Computed values

W3MoAl2C2 [P3m1]
functional: r2SCAN+SOC
unit cell volume (8 atoms): 105.3 Å³

RbIrSe2 [R-3m]
functional: DFT (LDA)
unit cell volume (hexagonal axes, Z = 3): 274.1 Å³

La3Ti2N6 [I4/mmm]
functional: DFT (r2SCAN)
unit cell volume (22 atoms): 320.1 Å³

Fe2P-type Pt2Ge [P-62m]
functional: vdW-DF2
unit cell volume: 162.2 Å³
number of formula units Z: 3